DFT results

Crystal & Symmetry & Theory & Result \\
\hline
cubic Laves phase Ir$_2$Np & - & r²SCAN & C$_{11}$ 304 GPa; C$_{12}$ 164 GPa; C$_{44}$ 109 GPa \\
rhombohedral AlTa$_3$P$_6$O$_{24}$ & R3, No. 146 & r²SCAN & C$_{15}$ 3.4 GPa \\
orthorhombic Zn$_3$PdLa$_3$ & Imm2, No. 44 & r²SCAN & C$_{44}$ 11.1 GPa; C$_{55}$ 1.7 GPa; C$_{66}$ 22.4 GPa \\
triclinic Au$_2$Se$_6$As$_2$F$_{12}$ & P$\bar{1}$, No. 2 & r2SCAN+rVV10 & C$_{24}$ -4.0 GPa; C$_{25}$ 5.4 GPa; C$_{26}$ 4.4 GPa; C$_{34}$ 4.3 GPa; C$_{35}$ -8.7 GPa; C$_{36}$ -7.0 GPa \\